Calculated properties

[PET-MAD-S 1.6 (machine-learned potential)] SnSi4C5 (P3m1, No. 156): cell volume V = 114.8 Å³, number of formula units Z = 1
[PBE0] BaSiO3 (Cmc21): volume of the unit cell (20 atoms) = 325.4 Å³, volume per atom = 16.27 Å³
[TM] HfSiCSn (R3m, No. 160): cell volume V (hexagonal axes) = 219.1 Å³, number of formula units Z = 3
[r²SCAN+rVV10] K2NaInP2 (Ibam, No. 72): cell volume V = 643.4 Å³, number of formula units Z = 4
[PBE+D3(BJ)] CdPbO2 (P21/m): volume of the conventional unit cell (8 atoms) = 152.6 Å³
[DFT (r2SCAN)] In5As2Sb3 (Cm, No. 8): unit cell volume = 648.5 Å³, number of atoms in the cell = 20, volume per atom = 32.42 Å³
[PBE+U] LiNiNO4 (Pnma, No. 62): conventional cell volume = 331.2 Å³, number of atoms in the cell = 28
[MS2] AuCu3-type TmIn3: volume of the conventional unit cell (4 atoms) = 93.44 Å³, volume per atom = 23.36 Å³
[PET-MAD-S 1.6+D3(BJ) (machine-learned potential)] TaNbP2 (Imm2, No. 44): cell volume V = 124.6 Å³, number of formula units Z = 2
[SCAN+rVV10] ScNi2Pt2Au (Imm2): unit-cell volume (12 atoms) = 173.6 Å³
[DFT (r2SCAN)] HfW5Ga2 (P-4m2, No. 115): volume of the unit cell = 127.2 Å³, number of atoms in the cell = 8, volume per atom = 15.90 Å³
[DFT (r2SCAN)] CeOBr (P4/nmm, No. 129): unit-cell volume = 129.9 Å³, number of atoms in the cell = 6